DFT results

| crystal | space group | system | theory | remark | result |
|---|---|---|---|---|---|
| B2 PdIn | - | ε_biax = -1% in the (111) plane | DFT-r2SCAN | - | D(E) averaged from about 0.2 eV below to about 0.2 eV above E_F 0.306 states/eV per atom; mean carrier speed at the Fermi energy 11.29 10⁵ m/s; strain energy 1.997 meV per atom; average in-plane normal stress (+ tensile, − compressive) -2.196 GPa |
| V₃Ru | Immm | lattice fixed to that of Nb₃Ru | r2SCAN+SOC | - | D(E) averaged from about 0.2 eV below to about 0.2 eV above E_F 0.837 states/eV per atom; mean carrier speed at the Fermi energy 3.144 10⁵ m/s |
| hcp aluminum | - | sheared by +1.8% between the [0001] and [11-20] axes | WC | - | D(E) averaged from about 0.2 eV below to about 0.2 eV above E_F 0.416 states/eV per atom; mean carrier speed at the Fermi energy 14.53 10⁵ m/s |
| TaNbW₄ | C2/m | - | N12 | - | D(E) averaged from about 0.2 eV below to about 0.2 eV above E_F 0.392 states/eV per atom |
| SrAu₂Al₂ | I4/mmm | (100) surface, 4.3 Å thick layer | DFT-PBEsol | - | D(E) averaged from about 0.2 eV below to about 0.2 eV above E_F 0.889 states/eV per atom |
| VRhZn | P4/nmm | -3% biaxial strain in (001), no Poisson relaxation | DFT-r2SCAN | doubtful: the average over energy may be far from the value at the Fermi level itself, and can even change the other way | D(E) averaged from about 0.2 eV below to about 0.2 eV above E_F 0.556 states/eV per atom |
| AuSnSb2 | Cmmm | at 0.5 GPa | DFT-r2SCAN | doubtful | D(E) averaged from about 0.2 eV below to about 0.2 eV above E_F 0.430 states/eV per atom |
| Sn₃Ge₂ | Imm2 | under uniaxial strain of -1.5% in the [001] direction | DFT-r2SCAN | - | D(E) averaged from about 0.2 eV below to about 0.2 eV above E_F 0.054 states/eV per atom; strain energy 1.316 meV per atom; applied uniaxial stress (σ > 0 for tension) -0.865 GPa |